| compound | symmetry | theory | result |
|---|---|---|---|
| cubic VCo | Pm-3m | DFT-r2SCAN | unscreened plasma frequency 3.49 eV; √⟨v_F²⟩ 3.67 ×10⁵ m/s; ρ·λ 15.8 ×10⁻¹⁶ Ω m²; transport spin polarization 30 % |
| tetragonal Y2AuO4 | I4/mmm | DFT-r2SCAN | unscreened plasma frequency 4.17 eV; √⟨v_F²⟩ 12.6 ×10⁵ m/s; ρ·λ 35.5 ×10⁻¹⁶ Ω m²; min. plasma freq. 0.02 eV; maximum plasma frequency 5.11 eV; best-axis ρλ 23.6 ×10⁻¹⁶ Ω m² |
| monoclinic Co2Ge3 | C2/c | DFT-r2SCAN | unscreened plasma frequency 1.15 eV; √⟨v_F²⟩ 1.61 ×10⁵ m/s; ρ·λ 76.8 ×10⁻¹⁶ Ω m²; min. plasma freq. 1.00 eV; maximum plasma frequency 1.25 eV; best-axis ρλ 67.8 ×10⁻¹⁶ Ω m² |
| tetragonal Ba2Ir3PtSb4 | P-4m2 | DFT-r2SCAN | unscreened plasma frequency 3.86 eV; √⟨v_F²⟩ 5.03 ×10⁵ m/s; ρ·λ 17.4 ×10⁻¹⁶ Ω m²; min. plasma freq. 2.30 eV; maximum plasma frequency 4.44 eV; best-axis ρλ 12.7 ×10⁻¹⁶ Ω m² |
| orthorhombic Zr4RuPd | Cmmm | DFT-r2SCAN | unscreened plasma frequency 3.71 eV; √⟨v_F²⟩ 3.77 ×10⁵ m/s; ρ·λ 14.7 ×10⁻¹⁶ Ω m²; min. plasma freq. 2.99 eV; maximum plasma frequency 4.22 eV; best-axis ρλ 11.2 ×10⁻¹⁶ Ω m² |
| orthorhombic Y5Ir2In4 | Pbam | DFT-r2SCAN | unscreened plasma frequency 2.88 eV; √⟨v_F²⟩ 3.73 ×10⁵ m/s; ρ·λ 24.6 ×10⁻¹⁶ Ω m²; min. plasma freq. 2.00 eV; maximum plasma frequency 4.06 eV; best-axis ρλ 14.8 ×10⁻¹⁶ Ω m² |
| monoclinic Rh2Cu | C2/m | DFT-r2SCAN | unscreened plasma frequency 4.20 eV; √⟨v_F²⟩ 2.93 ×10⁵ m/s; ρ·λ 9.25 ×10⁻¹⁶ Ω m²; min. plasma freq. 3.23 eV; maximum plasma frequency 5.26 eV; best-axis ρλ 6.49 ×10⁻¹⁶ Ω m² |
| VZn6 | Fm-3m | DFT-r2SCAN | unscreened plasma frequency 4.70 eV; √⟨v_F²⟩ 5.28 ×10⁵ m/s; ρ·λ 14.0 ×10⁻¹⁶ Ω m²; transport spin polarization -48 % |
| hexagonal LaY3 | P-6m2 | DFT-r2SCAN | unscreened plasma frequency 2.62 eV; √⟨v_F²⟩ 2.70 ×10⁵ m/s; ρ·λ 21.1 ×10⁻¹⁶ Ω m²; min. plasma freq. 2.24 eV; maximum plasma frequency 2.79 eV; best-axis ρλ 19.4 ×10⁻¹⁶ Ω m² |
| WCr4Pt | F-43m | DFT-r2SCAN | unscreened plasma frequency 3.68 eV; √⟨v_F²⟩ 2.34 ×10⁵ m/s; ρ·λ 9.63 ×10⁻¹⁶ Ω m² |
| orthorhombic Mg6Ga5Bi | Cmmm | DFT-r2SCAN | unscreened plasma frequency 8.08 eV; √⟨v_F²⟩ 11.8 ×10⁵ m/s; ρ·λ 9.37 ×10⁻¹⁶ Ω m²; min. plasma freq. 7.09 eV; maximum plasma frequency 8.64 eV; best-axis ρλ 8.53 ×10⁻¹⁶ Ω m² |
| orthorhombic Sr3Pt3Zn | Cmcm | DFT-r2SCAN | unscreened plasma frequency 3.26 eV; √⟨v_F²⟩ 5.04 ×10⁵ m/s; ρ·λ 24.8 ×10⁻¹⁶ Ω m²; min. plasma freq. 2.85 eV; maximum plasma frequency 3.44 eV; best-axis ρλ 21.7 ×10⁻¹⁶ Ω m² |
| tetragonal BaNi4As3 | P4/mmm | DFT-r2SCAN | unscreened plasma frequency 4.11 eV; √⟨v_F²⟩ 4.31 ×10⁵ m/s; ρ·λ 12.9 ×10⁻¹⁶ Ω m²; min. plasma freq. 1.64 eV; maximum plasma frequency 4.89 eV; best-axis ρλ 9.12 ×10⁻¹⁶ Ω m² |
| orthorhombic Fe3Ni | Immm | DFT-r2SCAN | unscreened plasma frequency 6.65 eV; √⟨v_F²⟩ 4.99 ×10⁵ m/s; ρ·λ 7.64 ×10⁻¹⁶ Ω m²; min. plasma freq. 6.45 eV; maximum plasma frequency 6.90 eV; best-axis ρλ 5.99 ×10⁻¹⁶ Ω m² |
| CdBi2 | Pnnm | r²SCAN+rVV10 | unscreened plasma frequency 5.91 eV; √⟨v_F²⟩ 9.30 ×10⁵ m/s; ρ·λ 14.6 ×10⁻¹⁶ Ω m²; min. plasma freq. 4.60 eV; maximum plasma frequency 7.81 eV; best-axis ρλ 9.36 ×10⁻¹⁶ Ω m² |
| orthorhombic SrAl3 | Pmmn | DFT-r2SCAN | unscreened plasma frequency 4.62 eV; √⟨v_F²⟩ 7.54 ×10⁵ m/s; ρ·λ 18.7 ×10⁻¹⁶ Ω m²; min. plasma freq. 1.94 eV; maximum plasma frequency 5.78 eV; best-axis ρλ 13.3 ×10⁻¹⁶ Ω m² |
| NaCl-type HoP | - | DFT-r2SCAN | unscreened plasma frequency 2.05 eV; √⟨v_F²⟩ 6.69 ×10⁵ m/s; ρ·λ 80.4 ×10⁻¹⁶ Ω m² |
| rhombohedral Ca3Ni7Pd2 | R-3m | DFT-r2SCAN | unscreened plasma frequency 3.19 eV; √⟨v_F²⟩ 3.25 ×10⁵ m/s; ρ·λ 18.0 ×10⁻¹⁶ Ω m²; min. plasma freq. 2.71 eV; maximum plasma frequency 3.41 eV; best-axis ρλ 16.1 ×10⁻¹⁶ Ω m² |
| tetragonal MgNiPdZn | I-4m2 | DFT-r2SCAN | unscreened plasma frequency 6.45 eV; √⟨v_F²⟩ 9.50 ×10⁵ m/s; ρ·λ 11.4 ×10⁻¹⁶ Ω m²; min. plasma freq. 5.45 eV; maximum plasma frequency 8.09 eV; best-axis ρλ 7.23 ×10⁻¹⁶ Ω m² |
| orthorhombic TaRuP | Pnma | DFT-r2SCAN | unscreened plasma frequency 2.05 eV; √⟨v_F²⟩ 3.39 ×10⁵ m/s; ρ·λ 40.8 ×10⁻¹⁶ Ω m²; min. plasma freq. 1.58 eV; maximum plasma frequency 2.26 eV; best-axis ρλ 32.2 ×10⁻¹⁶ Ω m² |
| VCoPd6 | P4/mmm | DFT-r2SCAN | unscreened plasma frequency 3.65 eV; √⟨v_F²⟩ 2.73 ×10⁵ m/s; ρ·λ 11.2 ×10⁻¹⁶ Ω m²; min. plasma freq. 2.92 eV; maximum plasma frequency 3.97 eV; best-axis ρλ 9.69 ×10⁻¹⁶ Ω m² |
| rhombohedral La3Ni8Sn | R3m | DFT-r2SCAN | unscreened plasma frequency 2.13 eV; √⟨v_F²⟩ 1.95 ×10⁵ m/s; ρ·λ 22.4 ×10⁻¹⁶ Ω m²; min. plasma freq. 1.77 eV; maximum plasma frequency 2.29 eV; best-axis ρλ 19.8 ×10⁻¹⁶ Ω m² |
| cubic ZrAgAuIn | F-43m | DFT-r2SCAN | unscreened plasma frequency 4.95 eV; √⟨v_F²⟩ 7.22 ×10⁵ m/s; ρ·λ 14.7 ×10⁻¹⁶ Ω m² |
| tetragonal Ho5Tl3 | I4/mcm | DFT-r2SCAN | unscreened plasma frequency 1.27 eV; √⟨v_F²⟩ 2.04 ×10⁵ m/s; ρ·λ 70.5 ×10⁻¹⁶ Ω m²; min. plasma freq. 1.16 eV; maximum plasma frequency 1.45 eV; best-axis ρλ 54.9 ×10⁻¹⁶ Ω m² |
| Y3AgAl3 | C2/m | DFT-r2SCAN | unscreened plasma frequency 2.47 eV; √⟨v_F²⟩ 3.07 ×10⁵ m/s; ρ·λ 26.9 ×10⁻¹⁶ Ω m²; min. plasma freq. 1.74 eV; maximum plasma frequency 3.00 eV; best-axis ρλ 19.1 ×10⁻¹⁶ Ω m² |
| rhombohedral La2YPt9 | R-3m | DFT-r2SCAN | unscreened plasma frequency 3.06 eV; √⟨v_F²⟩ 2.72 ×10⁵ m/s; ρ·λ 16.5 ×10⁻¹⁶ Ω m²; min. plasma freq. 2.32 eV; maximum plasma frequency 3.37 eV; best-axis ρλ 14.1 ×10⁻¹⁶ Ω m² |
| Y2FeIrSi2 | P-4m2 | DFT-r2SCAN | unscreened plasma frequency 2.54 eV; √⟨v_F²⟩ 3.26 ×10⁵ m/s; ρ·λ 26.2 ×10⁻¹⁶ Ω m²; min. plasma freq. 2.31 eV; maximum plasma frequency 2.66 eV; best-axis ρλ 23.7 ×10⁻¹⁶ Ω m² |
| AuSe2 | P21/m | DFT-r2SCAN | unscreened plasma frequency 0.75 eV; √⟨v_F²⟩ 3.51 ×10⁵ m/s; ρ·λ 318 ×10⁻¹⁶ Ω m²; min. plasma freq. 0.69 eV; maximum plasma frequency 0.84 eV; best-axis ρλ 278 ×10⁻¹⁶ Ω m² |
| triclinic Nb4Rh5Ir | P-1 | DFT-r2SCAN | unscreened plasma frequency 3.77 eV; √⟨v_F²⟩ 3.43 ×10⁵ m/s; ρ·λ 13.3 ×10⁻¹⁶ Ω m²; min. plasma freq. 3.36 eV; maximum plasma frequency 4.26 eV; best-axis ρλ 10.7 ×10⁻¹⁶ Ω m² |
| tetragonal Rh4AsP | P4/mmm | DFT-r2SCAN | unscreened plasma frequency 6.38 eV; √⟨v_F²⟩ 8.46 ×10⁵ m/s; ρ·λ 10.4 ×10⁻¹⁶ Ω m²; min. plasma freq. 6.08 eV; maximum plasma frequency 6.53 eV; best-axis ρλ 9.89 ×10⁻¹⁶ Ω m² |
| orthorhombic Zr2NbPt | Ama2 | DFT-r2SCAN | unscreened plasma frequency 3.98 eV; √⟨v_F²⟩ 3.98 ×10⁵ m/s; ρ·λ 13.1 ×10⁻¹⁶ Ω m²; min. plasma freq. 3.76 eV; maximum plasma frequency 4.29 eV; best-axis ρλ 11.7 ×10⁻¹⁶ Ω m² |
| orthorhombic CaMg2Au | Cmcm | DFT-r2SCAN | unscreened plasma frequency 4.63 eV; √⟨v_F²⟩ 6.54 ×10⁵ m/s; ρ·λ 16.4 ×10⁻¹⁶ Ω m²; min. plasma freq. 3.74 eV; maximum plasma frequency 5.15 eV; best-axis ρλ 13.3 ×10⁻¹⁶ Ω m² |